Simulation summary

r²SCAN+rVV10 run on orthorhombic Al4CO4(010) covered by orthorhombic Cu2GeTe3(121) finished: shortest distance across = 1.93 Å, interface dipole = -1.31 eV
r²SCAN+rVV10 run on hexagonal MgMoN2(0001) covered by orthorhombic BiTi8O7(010) finished: shortest distance across = 1.99 Å, interface dipole = 0.88 eV
r²SCAN+rVV10 run on P4/mmm MnAl(001) on F-43m CdS(100) finished: shortest distance across = 2.27 Å, interface dipole = -0.91 eV
r²SCAN+rVV10 run on orthorhombic Sn2S3(001) covered by trigonal Ag2F(10-10) finished: shortest distance across = 2.13 Å, interface dipole = 0.21 eV
r²SCAN+rVV10 run on tetragonal AlInP2(100) [zincblende (110)] covered by trigonal SiO2(01-11) finished: shortest distance across = 1.68 Å
r²SCAN+rVV10 run on cubic BaSnO3(110) covered by hexagonal LaCu2(10-10), fit 2 finished: shortest distance across = 2.13 Å, interface dipole = -1.69 eV
r²SCAN+rVV10 run on tetragonal YPO4(100) covered by hexagonal Ti2AlN(10-10) finished: shortest distance across = 2.04 Å, interface dipole = 0.31 eV
r²SCAN+rVV10 run on tetragonal Ba2SnO4(001) covered by hexagonal MoN(10-10) finished: shortest distance across = 2.33 Å